Computed values

formula, space group, method, result
NaIBr3, No. 2, r2SCAN+rVV10, quadrupole coupling size (I) 2527 MHz; highest NQR line (I) 745 MHz
C14H16N2O2, No. 15, r2SCAN+rVV10, quadrupole coupling size (N) 4.29 MHz; highest NQR line (N) 3.45 MHz
Sc4Ru2PdZn, No. 166, DFT-r2SCAN, quadrupole coupling size (Pd) 8.53 MHz; highest NQR line (Pd) 2.56 MHz; field gradient Vzz (Zn) -0.21 ×10²¹ V/m²; field gradient's asymmetry (Zn) 0.00; quadrupole coupling size (Zn) 0.605 MHz; highest NQR line (Zn) 0.182 MHz
C6H4BrNO3, No. 14, r2SCAN+rVV10, quadrupole coupling size (Br) 600 MHz; highest NQR line (Br) 301 MHz
Y5Ge2Bi, No. 140, DFT-r2SCAN, quadrupole coupling size (Bi) 22.4 MHz; highest NQR line (Bi) 3.74 MHz
HfZr3N2, No. 164, DFT-r2SCAN, quadrupole coupling size (Zr) 2.82 MHz; highest NQR line (Zr) 0.794 MHz
Hf3PtAl3Ge2, No. 189, DFT-r2SCAN, quadrupole coupling size (Al) 6.05 MHz; highest NQR line (Al) 1.82 MHz; field gradient Vzz (Ge) -5.54 ×10²¹ V/m²; field gradient's asymmetry (Ge) 0.00; quadrupole coupling size (Ge) 26.3 MHz; highest NQR line (Ge) 4.38 MHz
TiPd2Zn, Pmmn, DFT-r2SCAN, quadrupole coupling size (Pd) 39.7 MHz; highest NQR line (Pd) 11.5 MHz; field gradient Vzz (Zn) 1.74 ×10²¹ V/m²; field gradient's asymmetry (Zn) 0.14; quadrupole coupling size (Zn) 5.13 MHz; highest NQR line (Zn) 1.53 MHz